ClO₃Tl (space group R3m) / r2SCAN shifted to the HSE06 gap / refractive index at 589 nm (E ⊥ c) 1.96 / refractive index for 589 nm light polarised parallel to the c-axis 1.80